DFT results

| Formula | Symmetry | Theory | Result |
|---|---|---|---|
| BaSrTiO4 | I4mm, No. 107 | r²SCAN+rVV10 | conventional cell volume (14 atoms) 200.6 Å³ |
| HfMoSeTe3 | P-6m2, No. 187 | r²SCAN+rVV10 | unit cell volume (12 atoms) 321.1 Å³; volume per atom 26.76 Å³ |
| AgGa2ZrO6 | P2/c, No. 13 | r2SCAN | unit cell volume 920.0 Å³; number of atoms in the cell 80; volume per atom 11.50 Å³ |
| SnCl3 | R-3, No. 148 | r²SCAN+D3(BJ) | unit cell volume (hexagonal axes, 24 atoms) 822.6 Å³ |